crystal & space group & system & theory & remark & result \\
\hline
Pd$_2$KSe$_3$ & R$\bar{3}$m, rhombohedral & - & r²SCAN+rVV10 & - & volume 24.6 Å³ per atom \\
TmO$_2$H$_2$Cl & P2$_1$/m, monoclinic & for T = 300 K & r²SCAN+rVV10 & - & median speed (heat carriers along the best direction) 1.9 km/s; median lifetime (heat carriers along the best direction) 6.5 ps \\
WZrK$_2$O$_6$ & Fm$\bar{3}$m, cubic & - & LDA & doubtful & hole mass (harmonic mean over directions) 1.484 m_e \\
Ni$_2$Co & Pnma, orthorhombic & - & r2SCAN & - & log moment slope with log volume 0.51; hydrostatic bulk modulus 221 GPa \\
BaPt2P2 & I4/mmm & - & r2SCAN & - & field gradient Vzz (Ba) -4.26 ×10²¹ V/m²; field gradient's asymmetry (Ba) 0.00; quadrupole coupling size (Ba) 24.3 MHz; highest NQR line (Ba) 12.1 MHz; field gradient Vzz (P) -4.29 ×10²¹ V/m²; field gradient's asymmetry (P) 0.00 \\
Nb$_5$Si$_3$(110) contact to FeSi$_2$(201) & - & - & r²SCAN+rVV10 with HSE06 band edges & this method failed a lab check: a barrier's change between two metals on one substrate & electron barrier 1.22 eV; hole barrier 0.41 eV \\
SrLaCoMnO6 & Cm & - & r²SCAN+U shifted to the HSE06 gap & - & calculated onset above band gap 0.22 eV; onset of direct absorption at 10 per μm 2.85 eV; direct absorption at 589 nm 0.00 per μm; efficiency of an ideal solar cell 0.5 μm thick by direct absorption 10.1 % \\
MgCd3Zn2Se6 & P3m1 & +2.4% biaxial strain in the (11-20) plane & HSE06 & - & calculated band gap 1.57 eV \\